Calculated properties

CuMnP2O7 (space group C2) by r2SCAN+U -> net moment 0.00 μB/atom
MnFe6CoRhPt (space group P4mm) by r2SCAN -> net moment 2.42 μB/atom
KMgMnBr6 (space group P-31c) by r2SCAN+U+rVV10 -> net moment 0.44 μB/atom
La3Co2Ga3 (space group C2/m) by r2SCAN -> net moment 0.00 μB/atom